γ-GaSe (space group R3m), Se 3d5/2 core level by HSE06 -> BE relative to the VBM 53.48 eV
orthorhombic Zn2InPN4 (space group Pmn2_1, #31), N(1s) photoemission peak, reference: TiN, in space group 225 by r²SCAN -> BE relative to the VBM 396.01 eV, BE shift -1.16 eV, initial-state BE shift -2.13 eV, final-state relaxation component of ΔBE 0.97 eV
tetragonal BaCu2O2 (space group I4_1/amd, #141), O(1s) photoemission peak, reference: IrO2, in space group 136 by r²SCAN -> BE relative to the VBM 529.52 eV, BE shift -0.48 eV, initial-state BE shift -1.51 eV, final-state relaxation component of ΔBE 1.03 eV
triclinic HfTi3O8 (space group P-1, #2), Hf(4f) photoemission peak, reference: hafnium, in space group 194 by r²SCAN -> BE relative to the VBM 13.80 eV, BE shift -0.40 eV, initial-state BE shift -2.12 eV, final-state relaxation component of ΔBE 1.72 eV
monoclinic Ca2CrNbO6 (space group P2_1/c, #14), O(1s) photoemission peak by r²SCAN+U -> BE relative to the VBM 528.68 eV
orthorhombic Sm2SiO4Se (space group Pbcm, #57), O(1s) photoemission peak by HSE06 -> BE relative to the VBM 529.83 eV
tetragonal Zn2VO(PO4)2 (space group I4cm, #108), V(2p3/2) photoemission peak by HSE06 -> BE relative to the VBM 513.97 eV
Mg3ZnO4 (space group Cm), Zn 2p3/2 core level by HSE06 -> BE relative to the VBM 1016.14 eV
orthorhombic LaTiO3 (space group Pnma, #62), Ti(2p3/2) photoemission peak by HSE06 -> BE relative to the VBM 453.86 eV
pyrochlore Bi2Sn2O7, O(1s) photoemission peak, reference: IrO2, in space group 136 by r²SCAN -> BE relative to the VBM 528.01 eV, BE shift -1.99 eV, initial-state BE shift -3.03 eV, final-state relaxation component of ΔBE 1.04 eV
BiTa7O19 (space group P-6c2), Bi 4f7/2 core level by HSE06 -> BE relative to the VBM 155.51 eV
pyrochlore-type La2Zr2O7, O(1s) photoemission peak, reference: IrO2, in space group 136 by r²SCAN -> BE relative to the VBM 527.47 eV, BE shift -2.53 eV, initial-state BE shift -3.96 eV, final-state relaxation component of ΔBE 1.43 eV